Calculated properties

1. CsRb2Sb2Cl9 (space group P-3m1): r2SCAN+rVV10 unit-cell volume 436.1 Å³, number of atoms in the cell 14, volume per atom 31.15 Å³
2. BaSi₃Sr (space group Amm2, orthorhombic): r²SCAN unit cell volume 523.1 Å³, number of atoms in the cell 20
3. H₁₀MgRb₂Si₂Zn₂ (space group P1̄, triclinic): r2SCANh unit cell volume (17 atoms) 264.9 Å³
4. Be4PoTe3 (space group I-42m): r2SCAN+rVV10 volume of the conventional unit cell (16 atoms) 368.0 Å³
5. columbite-type zinc metavanadate: r2SCAN+rVV10 unit-cell volume (36 atoms) 357.1 Å³
6. CaMgAg4Au (space group I-4m2): r²SCAN conventional cell volume 274.8 Å³, number of formula units Z 2
7. BaLaPt (space group P4/nmm, tetragonal): GGA-PBEsol volume of the conventional unit cell (6 atoms) 196.2 Å³
8. Ag₄O₉Y₄ (space group Cm, monoclinic): r²SCAN unit-cell volume (34 atoms) 525.6 Å³